Formula  Symmetry  System  Method  Remark  Specific surface energy [J m-2]
triclinic La8O32PdTa6W  P1, triclinic  (001) facet  r2SCAN  -  1.10
orthorhombic NiPSc  Pnma, orthorhombic  (112) facet, spin polarization neglected  r2SCAN  -  1.72
LaCuIn2  Cmcm  (001) surface, 10.9 Å film  r2SCAN  -  1.03
LiMnNiGe  F-43m  (110) surface  r2SCAN  -  1.26
orthorhombic B6Nb2Ta3  Cmmm, orthorhombic  (061) facet  r2SCAN  -  3.35
mariinskite (BeCr2O4)  -  (111) facet  r2SCAN  may be polar  2.06
trigonal Mg2N2Sr  P-3m1, trigonal  (0001) facet  r2SCAN  -  1.06
orthorhombic AgCuLa2  Pmn2_1, orthorhombic  (100) facet, 7.0 Å thick layer  r²SCAN+SOC  doubtful: it includes the strain energy of another functional's geometry  0.94